With r²SCAN, we obtain for CaMg2O12S3 (P63/m) a formation energy of -2.21 eV/atom.

Calculations on NaGeOsO6 (P312) with r²SCAN yield a formation energy of -1.40 eV/atom.

With r2SCAN+rVV10, we obtain for AgP3Se6 (R3) a formation energy of -0.07 eV/atom.

Calculations on CTiW (P3m1) with LDA (remark: doubtful: it includes the strain energy of another functional's geometry) yield a formation energy of -0.55 eV/atom.

With r2SCAN+rVV10, we obtain for O6PoTi2 (P-31m) a formation energy of -2.64 eV/atom.

With r2SCAN+U, we obtain for MnF3 (P21/c) a formation energy of -2.77 eV/atom. As measured, MnF3 (C2/c) has a formation enthalpy of -1071 kJ/mol (298.15 K).

With r2SCAN+rVV10, we obtain for F5KTe (Cm) a formation energy of -2.58 eV/atom.

With r²SCAN, we obtain for B2MoW (Amm2) a formation energy of -0.45 eV/atom.

With r²SCAN, we obtain for AcC6 (P6/mmm) a formation energy of -0.12 eV/atom.

With r2SCAN+rVV10, we obtain for Eu3PbS4 (Cmmm) a formation energy of -2.02 eV/atom.

With r²SCAN, we obtain for VOs (Pm-3m) a formation energy of -0.32 eV/atom.

With r²SCAN, we obtain for Y3Au3Bi2Sb2 (I213) a formation energy of -0.84 eV/atom.

Calculations on Ac2ZnTiO6 (Fm-3m) with r2SCANh yield a formation energy of -3.29 eV/atom.

Calculations on CaGeLi2O4 (I-42m) with LDA (remark: doubtful: it includes the strain energy of another functional's geometry) yield a formation energy of -2.67 eV/atom.

Calculations on MnThO3 (Pnma) with r2SCAN+U yield a formation energy of -3.22 eV/atom.

With r2SCAN+rVV10, we obtain for KSnBi (P63mc) a formation energy of -0.32 eV/atom.